DFT results

Q: What does HSE06 hybrid DFT give for orthorhombic RhIrO4 (Cmmm)?
A: The largest magnitude of the magnetisation integrated over one Ir-centred atomic sphere is 0.57 Bohr magnetons and the largest magnitude of the magnetisation integrated over one O-centred atomic sphere is 0.17 Bohr magnetons.

Q: What does r2SCAN meta-GGA give for monoclinic VNiIr (Cm)?
A: The C44 is 178 GPa, the C55 is 105 GPa, the C66 is 146 GPa, the C15 is 33.4 GPa, the C25 is -1.0 GPa and the C35 is -31.9 GPa.

Task: estimate the r2SCAN meta-GGA result for Ba4SrF10 (I4/m) (at 300 K).
Answer: cutoff frequency for 50% of the phonon heat transport 43 cm^-1 and cutoff frequency for 90% of the phonon heat transport 109 cm^-1

Q: What does r2SCAN+rVV10 give for monoclinic C12H12NO2P (P2_1)?
A: The Pugh's ratio B/G is 1.82, the vl is 3.77 km s⁻¹, the transverse acoustic velocity is 2.12 km s⁻¹, the vm is 2.36 km s⁻¹, the Debye temperature (ΘD) is 330 K and the amorphous limit of the lattice thermal conductivity is 0.98 W m-1 K-1.

Task: estimate the r2SCAN+rVV10 result for Sn2S3Te (Pm).
Answer: calculated band-gap energy 0.0 eV

Task: estimate the rVV10 result for monoclinic HgS (mercury sulfide) (C2).
Answer: shear modulus (VRH average) 13.29 GPa, Hill Young's modulus EH 33.83 GPa and polycrystalline Poisson's ratio ν (Hill average) 0.273

Q: What does r2SCAN meta-GGA give for rhombohedral LaY2Mg9 (R-3m)?
A: The log-log slope of magnetic moment versus volume is 1.19 and the K is 42.1 GPa.

Task: estimate the LDA (VWN) result for HfNb2P (Cmcm) (at 20 GPa).
Answer: calculated band-gap energy 0.0 eV

Q: What does r2SCAN-L give for orthorhombic In2Al2NAs3 (Amm2) (+6.75% shear strain between [100] and [001]) (remark: doubtful: the average over energy may be far from the value at the Fermi level itself, and can even change the other way)?
A: The D(E) averaged from about 0.2 eV below to about 0.2 eV above EF is 0.131 states/eV per atom.

Q: What does r2SCAN meta-GGA give for the 121Sb Mössbauer spectrum of cubic CaCo4Sb12 (Im-3)?
A: The isomer shift at Sb nuclei (InSb standard) is -0.91 mm/s, the signed quadrupole coupling constant (QCC) of Sb is 6.55 mm/s, the electric field gradient Vzz at Sb is -14.9 ×10²¹ V/m² and the antimony electric field gradient (EFG) asymmetry parameter is 0.46.

Task: estimate the r2SCAN meta-GGA result for Cr2ZrO8 (Pmn21) (remark: signs depend on the cell's orientation).
Answer: piezoelectric matrix element e15 (stress-charge form) 0.03 C/m², piezoelectric matrix element e24 (stress-charge form) -0.25 C/m², piezoelectric matrix element e31 (stress-charge form) 0.13 C/m², piezoelectric matrix element e32 (stress-charge form) 0.04 C/m² and piezoelectric matrix element e33 (stress-charge form) 0.13 C/m²

Task: estimate the HSEsol result for hexagonal SnTa2MoSe3S3 (P6_3).
Answer: mean atomic volume 21 Å^3/atom